First-principles data

| Crystal | Symmetry | Method | Result | expt. |
|---|---|---|---|---|
| NaPu2F6 | I4/mmm | DFT (r2SCAN) | energy above hull 22 meV/atom; cohesive energy 5.17 eV/atom; states at Fermi level 0.63 per eV per atom; unenhanced Sommerfeld coefficient 13.41 mJ/(mol K²); density 7.52 g/cm³; formation energy with spin-orbit coupling -3.684 eV/atom | - |
| LuRh3B | Pm-3m, #221 | DFT (r2SCAN) | energy above hull 0.0 meV/atom; cohesive energy 6.22 eV/atom; states at Fermi level 0.62 per eV per atom; unenhanced Sommerfeld coefficient 7.35 mJ/(mol K²); density 11.56 g/cm³ | - |
| La2MgNi3Ge4 | P-4m2, #115 | DFT (r2SCAN) | energy above hull 33 meV/atom; cohesive energy 4.58 eV/atom; states at Fermi level 0.45 per eV per atom; unenhanced Sommerfeld coefficient 10.7 mJ/(mol K²); density 7.02 g/cm³ | - |
| CuZnIn2 | Amm2 | DFT (r2SCAN) | energy above hull 99 meV/atom; cohesive energy 2.51 eV/atom; states at Fermi level 0.29 per eV per atom; unenhanced Sommerfeld coefficient 2.68 mJ/(mol K²); density 7.89 g/cm³ | - |
| Zr4VRu5 | P4/mmm | DFT (r2SCAN) | energy above hull 53 meV/atom; cohesive energy 6.48 eV/atom; states at Fermi level 0.37 per eV per atom; unenhanced Sommerfeld coefficient 8.6 mJ/(mol K²); density 9.24 g/cm³ | - |
| Hf3NiRh2Al3 | P-62m | DFT (r2SCAN) | energy above hull 0.0 meV/atom; cohesive energy 5.88 eV/atom; states at Fermi level 0.56 per eV per atom; unenhanced Sommerfeld coefficient 11.97 mJ/(mol K²); density 9.95 g/cm³; formation energy with spin-orbit coupling -0.839 eV/atom | - |
| NbMoSi4 | P2, #3 | DFT (r2SCAN) | energy above hull 29 meV/atom; cohesive energy 5.60 eV/atom; states at Fermi level 0.28 per eV per atom; unenhanced Sommerfeld coefficient 3.96 mJ/(mol K²); density 5.99 g/cm³ | - |
| iridium monosilicide (IrSi) | P2_1/c, #14 | DFT (r2SCAN) | energy above hull 56 meV/atom; cohesive energy 6.57 eV/atom; states at Fermi level 0.08 per eV per atom; unenhanced Sommerfeld coefficient 0.36 mJ/(mol K²); density 13.26 g/cm³; formation energy with spin-orbit coupling -0.643 eV/atom | IrSi (Pnma): density 13.1 g/cm³, formation enthalpy -128 kJ/mol, or -0.661 eV/atom (298 K) |
| ScPt2In | Cmcm | DFT (r2SCAN) | energy above hull 33 meV/atom; cohesive energy 5.44 eV/atom; states at Fermi level 0.43 per eV per atom; unenhanced Sommerfeld coefficient 4.08 mJ/(mol K²); density 12.28 g/cm³; formation energy with spin-orbit coupling -0.953 eV/atom | - |
| Na2CdSn | P63/mmc | DFT (r2SCAN) | energy above hull 0.0 meV/atom; cohesive energy 1.90 eV/atom; states at Fermi level 0.06 per eV per atom; unenhanced Sommerfeld coefficient 0.56 mJ/(mol K²); density 4.23 g/cm³; formation energy with spin-orbit coupling -0.282 eV/atom | - |
| BaPtAl2 | R-3m, #166 | DFT (r2SCAN) | energy above hull 53 meV/atom; cohesive energy 4.53 eV/atom; states at Fermi level 0.55 per eV per atom; unenhanced Sommerfeld coefficient 5.16 mJ/(mol K²); density 6.42 g/cm³; formation energy with spin-orbit coupling -0.799 eV/atom | - |
| Ba4PtIn | P2_1/m, #11 | DFT (r2SCAN) | energy above hull 70 meV/atom; cohesive energy 3.22 eV/atom; states at Fermi level 0.88 per eV per atom; unenhanced Sommerfeld coefficient 12.42 mJ/(mol K²); density 5.78 g/cm³; formation energy with spin-orbit coupling -0.491 eV/atom | - |